Compound & Symmetry & System & Method & Remark & Result \\
\hline
Mg3PtIn3Ge2 & P-62m & - & r2SCAN & - & colour CIELAB (L*) 82; colour CIELAB (a*) 4; colour CIELAB (b*) -2; colour CIELAB (C*) 4 \\
V2Fe3Si & P63/mmc & - & r2SCAN + SOC & - & orbital moments (spins along c, V) -0.023 μB; orbital moments (spins along a, V) -0.020 μB \\
A15 V3Sn & - & biaxially strained by +0.5% in the (001) plane & HSE06 & - & lowest optical phonon at the zone centre (negative if imaginary) 89.34 cm⁻¹ \\
PbYIO6 & P-31c & - & r2SCAN & - & electron mass (in the ab plane) 0.70 m_e; electron mass (along c) 0.79 m_e \\
Ba2CaYTe4 & P2/m & - & r2SCAN+rVV10 & - & field gradient Vzz (Ca) 0.34 ×10²¹ V/m²; field gradient's asymmetry (Ca) 0.36; quadrupole coupling size (Ca) 0.336 MHz; highest NQR line (Ca) 0.071 MHz; field gradient Vzz (Y) -0.69 ×10²¹ V/m²; field gradient's asymmetry (Y) 0.77 \\
V4Ru5Ge & P4/mmm & - & r2SCAN & - & log moment slope with log volume 3.73; hydrostatic bulk modulus 245 GPa \\
K2IrH2F8 & P2_1/c & - & HSE06 & - & sizes of the largest moments within atomic spheres (Ir) 0.53 μB \\
La2PdScO6 & C2/m & - & r2SCAN & - & field gradient Vzz (La) -14.3 ×10²¹ V/m²; field gradient's asymmetry (La) 0.72; quadrupole coupling size (La) 71.1 MHz; highest NQR line (La) 14.4 MHz; field gradient Vzz (Sc) 1.67 ×10²¹ V/m²; field gradient's asymmetry (Sc) 0.93 \\
Y2Ni2Ir & C2/c & - & r2SCAN & - & states at the Fermi level per eV per atom of its element (Y 4d) 0.57; states at the Fermi level per eV per atom of its element (Ni 3d) 0.48; states at the Fermi level per eV per atom of its element (Ir 5d) 0.48 \\
Mg2GeO4 & Imma & self-trapped electron & r2SCAN & no self-trapped carrier was found & trapping energy 0.00 eV \\
W2Te3Se & Pm & calculated at 600 K & r2SCAN+rVV10 & - & median speed (heat carriers along the best direction) 2.1 km/s; median lifetime (heat carriers along the best direction) 11 ps \\
GaAl3P4 & P-43m & - & r2SCAN & - & electrons per atom (filled shells, Ga 4s) 1.0; band centre from the valence band top (filled shells, Ga 4s) -6.84 eV; electrons per atom (filled shells, Ga 4p) 1.8; electrons per atom (filled shells, Al 3p) 1.7; electrons per atom (filled shells, P 3p) 3.9; band centre from the valence band top (filled shells, P 3p) -2.55 eV \\